Computed values

CrSO₄ (#15)
functional: DFT (PBEsol)
V/N: 13.9 A^3/atom